Calculated properties

Crystal	Symmetry	System	Functional	Remark	Surface energy [J m-2]
ordered Bi2Se1.5S1.5	R3m	(11-20) facet	r2SCAN+D4	-	0.5
Ni2Cu4Ga6Al3	P4/mmm	(111) facet, non-spin-polarized	r²SCAN	-	1.2
Mn2Co4SbAs	P4/mmm	(111) facet	r²SCAN	-	1.7
KScS2	R-3m	(10-14) surface	r2SCAN+rVV10	-	0.5
La2Be2GeSi	P-6m2	(10-12) facet	r²SCAN	-	1.2
CrN2	P63/mmc	(20-23) surface, no spin	r²SCAN	may be polar	2.8
BaAg6O4	Pnna	(100) facet	r²SCAN	perhaps lowered by a distortion	0.8
MoGa2	Cmcm	(151) surface	r2SCAN+rVV10	-	2.2
ordered Mg0.5Hg0.5S	Pna21	(010) facet, t_film = 4.1 Å	HSE06	-	0.3
TaV4Tc3	Im-3m	(321) facet	r²SCAN	-	3.3
Hg8Cd3VTe12	P1	(010) facet	r2SCAN+rVV10	-	0.3
Y2Rh3Al	R-3m	(21-31) surface	r2SCAN+rVV10	-	1.9